Simulation summary

When Cs₂GeI₄ (space group I4/mmm) is calculated with G0W0 from r2SCAN (with r2SCAN's spin-orbit coupling added), the computed least direct gap by G0W0 with spin-orbit coupling is 1.43 eV and the computed excess of the least direct gap over the band gap by G0W0 with spin-orbit coupling is 0.00 eV.
We ran G0W0 from r2SCAN (with r2SCAN's spin-orbit coupling added) on α-UO3 (space group P-3m1) and found that its computed least direct gap by G0W0 with spin-orbit coupling is 3.43 eV and its computed excess of the least direct gap over the band gap by G0W0 with spin-orbit coupling is 0.30 eV.
When SrTa₄O₁₁ (space group P6₃22) is calculated with G0W0 from r2SCAN (with r2SCAN's spin-orbit coupling added), the computed least direct gap by G0W0 with spin-orbit coupling is 5.46 eV and the computed excess of the least direct gap over the band gap by G0W0 with spin-orbit coupling is 0.21 eV.
We ran G0W0 from r2SCAN (with r2SCAN's spin-orbit coupling added) on Mg₂ZnO₃ (space group P-3m1) and found that its computed least direct gap by G0W0 with spin-orbit coupling is 6.05 eV and its computed excess of the least direct gap over the band gap by G0W0 with spin-orbit coupling is 0.12 eV.
We ran G0W0 from r2SCAN (with r2SCAN's spin-orbit coupling added) on SrLa₂Se₄ (space group I-42d) and found that its computed least direct gap by G0W0 with spin-orbit coupling is 3.10 eV and its computed excess of the least direct gap over the band gap by G0W0 with spin-orbit coupling is 0.00 eV.
When Zn₂TeS (space group Cm) is calculated with G0W0 from r2SCAN (with r2SCAN's spin-orbit coupling added), the computed least direct gap by G0W0 with spin-orbit coupling is 2.33 eV and the computed excess of the least direct gap over the band gap by G0W0 with spin-orbit coupling is 0.00 eV.
When Ga₃AsTeSe₂ (space group Cm) is calculated with G0W0 from r2SCAN (with r2SCAN's spin-orbit coupling added), the computed least direct gap by G0W0 with spin-orbit coupling is 1.13 eV and the computed excess of the least direct gap over the band gap by G0W0 with spin-orbit coupling is 0.00 eV.
We ran G0W0 from r2SCAN (with r2SCAN's spin-orbit coupling added) on ZnIn₄P₄S (space group R3m) and found that its computed least direct gap by G0W0 with spin-orbit coupling is 1.42 eV and its computed excess of the least direct gap over the band gap by G0W0 with spin-orbit coupling is 0.00 eV.